monoclinic AlNbO4, Cl incorporated on the O sublattice, Wyckoff 4i, x = 0.37, y = 0, z = 0.81, growth conditions giving the defect its lowest formation energy by r2SCAN with HSE06 band edges (remark: further charges may be stable) => formation energy with Fermi level at valence band top (charge +1) -1.98 eV, formation energy with Fermi level at valence band top (charge 0) 1.61 eV
trigonal SrMg2As2 in No. 164, La incorporated on the Sr sublattice, in the growth limit that most favours this defect by r2SCAN+rVV10 with HSE06 band edges (remark: further charges may be stable) => formation energy with Fermi level at valence band top (charge +1) -1.46 eV, formation energy with Fermi level at valence band top (charge 0) 0.46 eV
monoclinic Y4Ga2O9 in No. 14, native O interstitial, in the growth limit that most favours this defect by r2SCAN with HSE06 band edges => formation energy with Fermi level at valence band top (charge 0) 1.43 eV, formation energy with Fermi level at valence band top (charge -1) 4.37 eV, formation energy with Fermi level at valence band top (charge -2) 6.29 eV
Ag2GeTeS2 in Imm2, N on S's site, in the growth that favours it most by r2SCAN+rVV10 with HSE06 band edges => formation energy with Fermi level at valence band top (charge +1) 3.86 eV, formation energy with Fermi level at valence band top (charge 0) 3.03 eV, formation energy with Fermi level at valence band top (charge -1) 3.44 eV
trigonal RhSF in No. 156, native S interstitial, in the growth limit that most favours this defect by r2SCAN+rVV10 with HSE06 band edges (remark: further charges may be stable) => formation energy with Fermi level at valence band top (charge 0) 2.55 eV
tetragonal Ag2CdO4 in No. 88, Ag vacancy, host decomposition products as atomic reservoirs by r2SCAN with HSE06 band edges => formation energy with Fermi level at valence band top (charge -3) 9.75 eV
bytízite (Cu3SbSe3), N incorporated on the Se sublattice, 4c site (0.01, 0.25, 0.36), most favorable growth conditions for this defect by r2SCAN with HSE06 band edges => formation energy with Fermi level at valence band top (charge 0) 2.98 eV, formation energy with Fermi level at valence band top (charge -1) 3.01 eV
orthorhombic GeS2, interstitial H, in the growth limit that most favours this defect by r2SCAN+rVV10 with HSE06 band edges => formation energy with Fermi level at valence band top (charge +1) -0.55 eV, formation energy with Fermi level at valence band top (charge 0) 1.93 eV, formation energy with Fermi level at valence band top (charge -1) 3.79 eV
cubic ordered GaAs0.25P0.75 in No. 215, As-on-P antisite defect, in the growth limit that most favours this defect by r2SCAN with HSE06 band edges => formation energy with Fermi level at valence band top (charge 0) -0.01 eV
cubic GaN, Si incorporated on the N sublattice, in the growth limit that most favours this defect by r2SCAN with HSE06 band edges => formation energy with Fermi level at valence band top (charge +3) 3.62 eV, formation energy with Fermi level at valence band top (charge +2) 4.44 eV, formation energy with Fermi level at valence band top (charge +1) 4.99 eV
orthorhombic MgSeO4 in No. 63, Cu incorporated on the Mg sublattice, host decomposition products as atomic reservoirs by r2SCAN with HSE06 band edges => formation energy with Fermi level at valence band top (charge -1) 4.30 eV
orthorhombic C2H3ClCuN in No. 62, H vacancy, Wyckoff position 4c at (0.2, 0.25, 0.43), chemical potentials set by the host's decomposition phases by r2SCAN+rVV10 with HSE06 band edges (remark: further charges may be stable; The perfect crystal gains by a distortion that a defect or a carrier set off in another calculation, so it is probably unstable at 0 K, and these numbers are for the undistorted form) => formation energy with Fermi level at valence band top (charge -1) 2.07 eV
LiInSe2 in Pna21, N on Se's site, site 4a at 0.08 0.63 0.38, in the growth that favours it most by r2SCAN+rVV10 with HSE06 band edges => formation energy with Fermi level at valence band top (charge +2) 2.82 eV, formation energy with Fermi level at valence band top (charge +1) 3.21 eV, formation energy with Fermi level at valence band top (charge 0) 2.86 eV, formation energy with Fermi level at valence band top (charge -1) 3.86 eV
monoclinic Na2Ge3P3 in No. 12, Ge vacancy, Wyckoff 4i, x = 0.33, y = 0, z = 0.24, growth conditions giving the defect its lowest formation energy by r2SCAN with HSE06 band edges (remark: further charges may be stable) => formation energy with Fermi level at valence band top (charge +2) 1.48 eV, formation energy with Fermi level at valence band top (charge +1) 1.40 eV, formation energy with Fermi level at valence band top (charge 0) 1.45 eV, formation energy with Fermi level at valence band top (charge -2) 4.90 eV
monoclinic Sn2TeSe6 in No. 12, Se vacancy, Wyckoff 4i, x = 0.17, y = 0, z = 0.09, growth conditions giving the defect its lowest formation energy by r2SCAN+rVV10 with HSE06 band edges (remark: further charges may be stable) => formation energy with Fermi level at valence band top (charge +2) 0.92 eV, formation energy with Fermi level at valence band top (charge +1) 1.29 eV, formation energy with Fermi level at valence band top (charge 0) 1.49 eV
tetragonal Ag2MgSiS4 in No. 82, Al incorporated on the Si sublattice, in the growth limit that most favours this defect by r2SCAN with HSE06 band edges => formation energy with Fermi level at valence band top (charge 0) 1.37 eV, formation energy with Fermi level at valence band top (charge -1) 1.66 eV